{"formula": "Y2FeAl4Ge2", "sg": "I4/mmm", "xc": "DFT-r2SCAN", "mean Bader effective charge Q_B of Y [e]": 1.56, "mean Bader effective charge Q_B of Fe [e]": -4.18, "mean Bader effective charge Q_B of Al [e]": 1.32, "mean Bader effective charge Q_B of Ge [e]": -2.11}
{"formula": "barium copper indium germanide Ba2Cu4InGe3", "sg": "P-4m2", "xc": "DFT-r2SCAN", "mean Bader effective charge Q_B of Ba [e]": 1.22, "mean Bader effective charge Q_B of Cu [e]": -0.24, "mean Bader effective charge Q_B of In [e]": 0.10, "mean Bader effective charge Q_B of Ge [e]": -0.53}
{"formula": "cubic double perovskite CrSr2SbO6", "xc": "r²SCAN+U", "mean Bader effective charge Q_B of Sr [e]": 1.63, "mean Bader effective charge Q_B of Cr [e]": 1.92, "mean Bader effective charge Q_B of Sb [e]": 3.12, "mean Bader effective charge Q_B of O [e]": -1.39}
{"formula": "Y-Zn-Al compound Y3Zn3Al2", "sg": "Cmcm", "xc": "DFT-r2SCAN", "mean Bader effective charge Q_B of Y [e]": 1.53, "mean Bader effective charge Q_B of Zn [e]": -1.50, "mean Bader effective charge Q_B of Al [e]": -0.05}
{"formula": "iron germanide Fe19Ge12", "sg": "C2", "xc": "DFT-r2SCAN", "mean Bader effective charge Q_B of Fe [e]": 0.19, "mean Bader effective charge Q_B of Ge [e]": -0.30}
{"formula": "holmium copper oxide Ho2Cu2O5", "sg": "Pna2_1", "xc": "r²SCAN+U", "mean Bader effective charge Q_B of Ho [e]": 2.20, "mean Bader effective charge Q_B of Cu [e]": 1.12, "mean Bader effective charge Q_B of O [e]": -1.33}
{"formula": "La2Au3In5", "sg": "Cmc21", "xc": "DFT-r2SCAN", "mean Bader effective charge Q_B of La [e]": 1.50, "mean Bader effective charge Q_B of Au [e]": -1.30, "mean Bader effective charge Q_B of In [e]": 0.18}
{"formula": "Ba-Al compound BaAl2", "sg": "Imma", "xc": "DFT-r2SCAN", "mean Bader effective charge Q_B of Ba [e]": 1.07, "mean Bader effective charge Q_B of Al [e]": -0.53}
{"formula": "yttrium gallium oxide Y4Ga2O9", "sg": "P2_1/c", "xc": "DFT-r2SCAN", "mean Bader effective charge Q_B of Y [e]": 2.26, "mean Bader effective charge Q_B of Ga [e]": 1.90, "mean Bader effective charge Q_B of O [e]": -1.43}
{"formula": "CdCu2Te3O8Cl2", "sg": "P2/c", "xc": "r²SCAN+U+rVV10", "mean Bader effective charge Q_B of Cu [e]": 1.25, "mean Bader effective charge Q_B of Cd [e]": 1.34, "mean Bader effective charge Q_B of Te [e]": 2.37, "mean Bader effective charge Q_B of Cl [e]": -0.67, "mean Bader effective charge Q_B of O [e]": -1.20}
{"formula": "sodium calcium lanthanum selenide NaCa2LaSe4", "sg": "P2/m", "xc": "r²SCAN+rVV10", "mean Bader effective charge Q_B of Na [e]": 0.86, "mean Bader effective charge Q_B of Ca [e]": 1.50, "mean Bader effective charge Q_B of La [e]": 1.85, "mean Bader effective charge Q_B of Se [e]": -1.43}
{"formula": "rubidium copper magnesium chloride Rb2CuMgCl5", "sg": "Cmc2_1", "xc": "r²SCAN+rVV10", "mean Bader effective charge Q_B of Rb [e]": 0.86, "mean Bader effective charge Q_B of Cu [e]": 0.61, "mean Bader effective charge Q_B of Mg [e]": 1.74, "mean Bader effective charge Q_B of Cl [e]": -0.81}
{"formula": "La2ZnGe2", "sg": "C2/m", "xc": "DFT-r2SCAN", "mean Bader effective charge Q_B of La [e]": 1.40, "mean Bader effective charge Q_B of Zn [e]": -0.31, "mean Bader effective charge Q_B of Ge [e]": -1.24}
{"formula": "Y-Sc-Mg-Ga compound YSc2MgGa4", "sg": "R-3m", "xc": "DFT-r2SCAN", "mean Bader effective charge Q_B of Y [e]": 1.45, "mean Bader effective charge Q_B of Sc [e]": 1.40, "mean Bader effective charge Q_B of Mg [e]": 1.54, "mean Bader effective charge Q_B of Ga [e]": -1.45}
{"formula": "Ti-Al compound TiAl12", "sg": "Im-3", "xc": "DFT-r2SCAN", "mean Bader effective charge Q_B of Ti [e]": 0.81, "mean Bader effective charge Q_B of Al [e]": -0.07}
{"formula": "rubidium neptunium tin sulfide Rb3Np3SnS8", "sg": "R-3m", "xc": "r²SCAN+rVV10", "mean Bader effective charge Q_B of Rb [e]": 0.81, "mean Bader effective charge Q_B of Np [e]": 1.94, "mean Bader effective charge Q_B of Sn [e]": 1.37, "mean Bader effective charge Q_B of S [e]": -1.20}
{"formula": "Hf2CoGe2", "sg": "C2/m", "xc": "DFT-r2SCAN", "mean Bader effective charge Q_B of Hf [e]": 1.50, "mean Bader effective charge Q_B of Co [e]": -0.85, "mean Bader effective charge Q_B of Ge [e]": -1.08}
{"formula": "SrAsF7", "sg": "P-1", "xc": "DFT-r2SCAN", "mean Bader effective charge Q_B of Sr [e]": 1.76, "mean Bader effective charge Q_B of As [e]": 3.29, "mean Bader effective charge Q_B of F [e]": -0.72}
{"formula": "Pb2CuO2H2Br3", "sg": "I4_1/acd", "xc": "r²SCAN+rVV10", "mean Bader effective charge Q_B of Pb [e]": 1.36, "mean Bader effective charge Q_B of Cu [e]": 0.51, "mean Bader effective charge Q_B of O [e]": -1.24, "mean Bader effective charge Q_B of H [e]": 0.58, "mean Bader effective charge Q_B of Br [e]": -0.63}
{"formula": "V-Cr compound V11Cr", "sg": "Cmmm", "xc": "DFT-r2SCAN", "mean Bader effective charge Q_B of V [e]": 0.06, "mean Bader effective charge Q_B of Cr [e]": -0.61}
{"formula": "magnesium heptaboride (MgB7)", "sg": "Imma", "xc": "DFT-r2SCAN", "mean Bader effective charge Q_B of Mg [e]": 1.70, "mean Bader effective charge Q_B of B [e]": -0.24}
{"formula": "La-In-Ga compound LaInGa", "sg": "P3m1", "xc": "DFT-r2SCAN", "mean Bader effective charge Q_B of La [e]": 1.45, "mean Bader effective charge Q_B of In [e]": -0.68, "mean Bader effective charge Q_B of Ga [e]": -0.77}
{"formula": "Ti-Zn-Ga compound Ti4ZnGa5", "sg": "P4/m", "xc": "DFT-r2SCAN", "mean Bader effective charge Q_B of Ti [e]": 1.06, "mean Bader effective charge Q_B of Zn [e]": -0.67, "mean Bader effective charge Q_B of Ga [e]": -0.71}
{"formula": "lithium barium aluminum silicide LiBa2AlSi2", "sg": "Ibam", "xc": "DFT-r2SCAN", "mean Bader effective charge Q_B of Li [e]": 0.85, "mean Bader effective charge Q_B of Ba [e]": 1.14, "mean Bader effective charge Q_B of Al [e]": 1.45, "mean Bader effective charge Q_B of Si [e]": -2.30}
{"formula": "yttrium manganese aluminum sulfide YMnAlS4", "sg": "Imma", "xc": "DFT-r2SCAN", "mean Bader effective charge Q_B of Y [e]": 2.03, "mean Bader effective charge Q_B of Mn [e]": 1.30, "mean Bader effective charge Q_B of Al [e]": 2.34, "mean Bader effective charge Q_B of S [e]": -1.42}
{"formula": "Ba3Rh4Sn16", "sg": "I4/mmm", "xc": "DFT-r2SCAN", "mean Bader effective charge Q_B of Ba [e]": 1.31, "mean Bader effective charge Q_B of Rh [e]": -0.99, "mean Bader effective charge Q_B of Sn [e]": 0.00}
{"formula": "Ba-Cu-Zn compound BaCu7Zn5", "sg": "Imm2", "xc": "DFT-r2SCAN", "mean Bader effective charge Q_B of Ba [e]": 1.19, "mean Bader effective charge Q_B of Cu [e]": -0.15, "mean Bader effective charge Q_B of Zn [e]": -0.03}
{"formula": "tribarium tungstate (Ba3WO6)", "sg": "P1", "xc": "DFT-r2SCAN", "mean Bader effective charge Q_B of Ba [e]": 1.58, "mean Bader effective charge Q_B of W [e]": 3.11, "mean Bader effective charge Q_B of O [e]": -1.31}
{"formula": "Mn2P2S7", "sg": "C2", "xc": "DFT-r2SCAN", "mean Bader effective charge Q_B of Mn [e]": 1.25, "mean Bader effective charge Q_B of P [e]": 1.58, "mean Bader effective charge Q_B of S [e]": -0.81}
{"formula": "monoclinic silver carbonate", "xc": "DFT-r2SCAN", "mean Bader effective charge Q_B of Ag [e]": 0.67, "mean Bader effective charge Q_B of C [e]": 2.35, "mean Bader effective charge Q_B of O [e]": -1.23}
{"formula": "neodymium manganese silicide NdMnSi2", "sg": "Cmcm", "xc": "DFT-r2SCAN", "mean Bader effective charge Q_B of Nd [e]": 1.46, "mean Bader effective charge Q_B of Mn [e]": 0.29, "mean Bader effective charge Q_B of Si [e]": -0.87}
{"formula": "calcium palladium germanide CaPdGe", "sg": "P-62m", "xc": "DFT-r2SCAN", "mean Bader effective charge Q_B of Ca [e]": 1.36, "mean Bader effective charge Q_B of Pd [e]": -0.98, "mean Bader effective charge Q_B of Ge [e]": -0.38}